* hexagonal La₃CuSnSe₇ (P6₃): PET-OMat-S (machine-learned potential) volume of the unit cell (Z = 2) 643.9 Å³
* CdBe2S3 (Cc): PET-MAD-S 1.6 (machine-learned potential) volume of the unit cell (Z = 4) 418.0 Å³
* CdZnO2 (I-42d): r2SCAN volume of the unit cell 221.2 Å³, number of formula units Z 4
* tetragonal Ba₅AuZn₄ (P4/mmm): r2SCAN volume of the unit cell 334.1 Å³, number of formula units Z 1
* tetragonal Ti₂AgIn (P4mm): LDA volume of the unit cell (Z = 1) 68.14 Å³, volume per atom 17.04 Å³
* W4PI (P4mm): rev-vdW-DF2 volume of the unit cell 109.1 Å³, number of formula units Z 1, volume per atom 18.18 Å³
* cubic CuSrH₃ (Pm3̄m): PBEsol volume of the unit cell (Z = 1) 51.11 Å³
* cubic RhBe₂Zn (Fm3̄m): r2SCAN volume of the unit cell (16 atoms) 170.1 Å³, volume per atom 10.63 Å³